First-principles data

Calculations on K2In2Te3 in C2/m with r2SCAN+rVV10 shifted to the HSE06 gap yield a calculated absorption onset energy minus bandgap of 0.17 eV, an optical absorption edge at 10 μm⁻¹ (direct transitions only) of 2.46 eV, an α_direct at λ = 589 nm of 2.1 per μm and a photovoltaic efficiency limit of a 0.5 μm film from direct optical transitions of 24.5 %.
Calculations on Rb4SnO3 in Cc with r2SCAN+rVV10 shifted to the HSE06 gap yield a calculated absorption onset energy minus bandgap of 0.16 eV, an optical absorption edge at 10 μm⁻¹ (direct transitions only) of 3.10 eV, an α_direct at λ = 589 nm of 0.00 per μm and a photovoltaic efficiency limit of a 0.5 μm film from direct optical transitions of 6.5 %.
With r2SCAN+rVV10 shifted to the HSE06 gap, we obtain for BaLaCuSe3 in Cmcm a calculated absorption onset energy minus bandgap of 0.51 eV, an optical absorption edge at 10 μm⁻¹ (direct transitions only) of 3.46 eV, an α_direct at λ = 589 nm of 0.00 per μm and a photovoltaic efficiency limit of a 0.5 μm film from direct optical transitions of 9.9 %.
Calculations on K2BaBiH in P4/mmm with r2SCAN+rVV10 shifted to the HSE06 gap yield a calculated absorption onset energy minus bandgap of 0.16 eV, an optical absorption edge at 10 μm⁻¹ (direct transitions only) of 1.83 eV, an α_direct at λ = 589 nm of 14 per μm and a photovoltaic efficiency limit of a 0.5 μm film from direct optical transitions of 26.8 %.
Calculations on ordered Rb0.5Li0.5NpSe2 in Cmcm with r2SCAN+rVV10 shifted to the HSE06 gap yield a calculated absorption onset energy minus bandgap of 0.09 eV, an optical absorption edge at 10 μm⁻¹ (direct transitions only) of 1.03 eV, an α_direct at λ = 589 nm of 1.5 per μm and a photovoltaic efficiency limit of a 0.5 μm film from direct optical transitions of 26.8 %.
Calculations on Ta2Pd3S8 in Pbam with r2SCAN shifted to the HSE06 gap yield a calculated absorption onset energy minus bandgap of 0.09 eV, an optical absorption edge at 10 μm⁻¹ (direct transitions only) of 1.92 eV, an α_direct at λ = 589 nm of 28 per μm and a photovoltaic efficiency limit of a 0.5 μm film from direct optical transitions of 27.7 %.
With r2SCAN+U shifted to the HSE06 gap, we obtain for Mg30CoCrO32 in P4/mmm a calculated absorption onset energy minus bandgap of 0.82 eV, an optical absorption edge at 10 μm⁻¹ (direct transitions only) of 2.94 eV, an α_direct at λ = 589 nm of 0.00 per μm and a photovoltaic efficiency limit of a 0.5 μm film from direct optical transitions of 3.6 %.
Calculations on InCrAsO6 in P42nm with r2SCAN+U shifted to the HSE06 gap yield a calculated absorption onset energy minus bandgap of 0.03 eV, an optical absorption edge at 10 μm⁻¹ (direct transitions only) of 1.98 eV, an α_direct at λ = 589 nm of 25 per μm and a photovoltaic efficiency limit of a 0.5 μm film from direct optical transitions of 27.7 %.
With r2SCAN+rVV10 shifted to the HSE06 gap, we obtain for ZnTe in P6422 a calculated absorption onset energy minus bandgap of 0.24 eV, an optical absorption edge at 10 μm⁻¹ (direct transitions only) of 2.83 eV, an α_direct at λ = 589 nm of 1.6 per μm and a photovoltaic efficiency limit of a 0.5 μm film from direct optical transitions of 24.5 %.
With r2SCAN shifted to the HSE06 gap, we obtain for Sc2Se2S in C2/m a calculated absorption onset energy minus bandgap of 0.96 eV, an optical absorption edge at 10 μm⁻¹ (direct transitions only) of 2.70 eV, an α_direct at λ = 589 nm of 0.00 per μm and a photovoltaic efficiency limit of a 0.5 μm film from direct optical transitions of 7.0 %.
With r2SCAN shifted to the HSE06 gap, we obtain for Na2CrTi2Se6 in P-1 a calculated absorption onset energy minus bandgap of 0.16 eV, an optical absorption edge at 10 μm⁻¹ (direct transitions only) of 1.65 eV, an α_direct at λ = 589 nm of 18 per μm and a photovoltaic efficiency limit of a 0.5 μm film from direct optical transitions of 28.4 %.
Calculations on Hg2In2ZrCl6 in C2/m with r2SCAN+rVV10 shifted to the HSE06 gap yield a calculated absorption onset energy minus bandgap of 0.29 eV, an optical absorption edge at 10 μm⁻¹ (direct transitions only) of 2.16 eV and a photovoltaic efficiency limit of a 0.5 μm film from direct optical transitions of 25.1 %.